Compound; Symmetry; System; Method; Remark; Result
CsKPbO3; C2/c; -; r2SCAN; -; "c-axis electron effective mass 0.44 m0; electron effective mass along [010] 0.60 m0; conduction-band effective mass along the bc-plane normal 0.65 m0"
molybdenum diselenide/germanium selenide van der Waals heterostructure; -; -; r2SCAN+rVV10; -; "interface binding energy 20.25 meV/Å²; interlayer distance 3.341 angstrom; interlayer dipole step 0.018 eV"
CaSn2Te3; P-3m1; -; TPSS; -; formation energy -0.77 eV atom⁻¹
HfPd5Cu2; I4/mmm; -; r2SCAN; -; "average Hf Bader charge 1.87 e; average Pd Bader charge -0.46 e; average Cu Bader charge 0.21 e"
KRbLaYTe4; P2/m; -; LDA; -; formation energy -1.43 eV atom⁻¹
Sn2SiS2Se4; P3m1; -; HSE06+D3(BJ); -; cell volume per atom 22.1 Å3/atom
C19H14N2; P-1; -; r2SCAN+rVV10; -; formation energy 0.03 eV atom⁻¹
54.9TiO2–35.2ZrO2–9.9La2O3 glass (mol%); -; -; r2SCAN+rVV10; "a learned potential made the glass; this method failed its lab check; its conductivities tend to be low"; "κ_AF at 300 K 0.978 W/(m·K); thermal diffusivity D at T = 300 K 0.391 mm²/s"
MgScGaS4; Pnma; -; r2SCAN; -; cell volume per atom 20.8 Å3/atom
MnIn2AlS6; C2/c; -; r2SCAN; -; "avg. on-site spring constant k of Mn 136 N/m; avg. on-site spring constant k of In 153 N/m; avg. on-site spring constant k of Al 125 N/m; avg. on-site spring constant k of S 132 N/m"
Sc3TiC2Se2; P3m1; -; r2SCAN; metallic, and in good metals electrons carry most of the heat; "ratio of bulk to shear moduli (K/G) 1.39; speed of sound (longitudinal) 7.35 km s⁻¹; sound velocity v_T (shear mode) 4.46 km s⁻¹; average elastic wave velocity v_m 4.93 km s⁻¹; Debye temperature T_D 588 K; minimum lattice thermal conductivity 1.5 W/(m·K)"
hexagonal strontium aluminate; P6_3; -; r2SCAN; -; "d_NN(Al–O) 1.75 angstrom; d_NN(Sr–O) 2.45 angstrom"
Tl2Ni(H2P2O7)2·2H2O; P-1; -; HSE06; -; "ε_∞ 2.69; RI 1.64; Δn 0.027; below-gap reflectance 0.059; optical polarizability 30.1 Å³ per formula unit"
Ti3V2Hf3; Immm; -; MACE-MPA-0 (machine-learned potential); -; wavenumber of the lowest-lying optical phonon at the Brillouin zone centre (negative if imaginary) -45.93 cm^-1
Ba3SrLa2O6; C2; -; HSE06; doubtful: it includes the strain energy of another functional's geometry; alloy formation enthalpy from the Immm parent compounds Ba2LaO3 and Sr2LaO3 4.670 meV/atom
InAl3SbAs3; P3m1; with the lattice vectors of GaAl3SbAs3; TASK; -; calculated minimum direct band gap 1.633 eV
thoreaulite (SnTa2O6); -; nickel atom occupying a tantalum lattice site (Ni_Ta), at the allowed chemical potentials that minimize its formation energy; r2SCAN with HSE06 band edges; -; formation energy (E_F = E_g/2) 1.23 eV
MgZn5Se6; P3m1; with the lattice vectors of MgZn5S6; GLLB-SC; -; calculated band-gap energy 3.31 eV
La4SiO8; Pnma; neodymium atom occupying a lanthanum lattice site (Nd_La), 4c position, (x, y, z) = (0.01, 0.25, 0.01); HSE06; 4f levels left out; "(−1/0) defect level above the top of the valence band 5.19 eV; (−1/0) defect level below the bottom of the conduction band 0.51 eV"
NaBiCuBr5; C2/c; -; r2SCAN+rVV10; -; "energy above hull (E_hull) 53 meV/atom; cohesion energy 2.80 eV atom⁻¹; density ρ 4.69 g/cc; spin-orbit-corrected formation energy per atom -0.854 eV atom⁻¹"
C10H11BrO2; P21; -; r2SCAN+rVV10; -; energy spacing of the two uppermost valence bands 0.00 eV
Sr2Au3Al; Pmm2; -; r2SCAN; -; resistivity–mean free path product along the worst axis 21.0 ×10⁻¹⁶ Ω m²
Cd2PdNpO6; C2/m; -; r2SCAN; -; net spin moment 0.10 Bohr magnetons per atom
Ta2VRu3; P63/mmc; -; MACE-MPA-0 (machine-learned potential); without LO-TO splitting; highest Γ-point phonon frequency 329 cm^-1